| Crystal | Symmetry | Theory | Remark | Net moment [μB/atom] |
|---|---|---|---|---|
| Mo2Co3Si | P63/mmc | r²SCAN | the magnetic order is undecided | 0.1 |
| UHf4N5 | R-3m | r²SCAN | the magnetic order is undecided | 0.0 |
| BeTh3O7 | C2221 | r²SCAN | - | 0.0 |
| CaTaF7 (calcium heptafluorotantalate) | Imma | HSE | - | 0.0 |
| TlHg3O2F3 | C2/c | r²SCAN+rVV10 | - | 0.0 |
| SmVO4 | Ia-3d | r²SCAN | 4f moments left out | 0.0 |
| Ca2NH (calcium nitride hydride) | Fd-3m | HSE | - | 0.0 |
| Mo5Si6 | I4/mmm | r²SCAN | - | 0.0 |
| UV2O6 | P-31m | r²SCAN+U | - | 0.4 |
| FeNiCuGe | Pmmm | r²SCAN | - | 0.0 |
| Lu3FeN4 | Pmmm | r²SCAN | - | 0.0 |
| NaLaTi2O6 (sodium lanthanum titanate) | Imm2 | r²SCAN | - | 0.0 |